Simulation summary

compound & space group & method & total magnetic moment per formula unit [μB] \\
\hline
BiZn2Mn2AlTe4 & R3m & r2SCAN+rVV10 & 0.00 \\
OsSbSe & P21/c & r2SCAN+rVV10 & 0.00 \\
LiAg2VO4 & I-4 & r2SCAN+rVV10 & 0.00 \\
TiScO3 & R3c & r2SCAN+rVV10 & 1.01 \\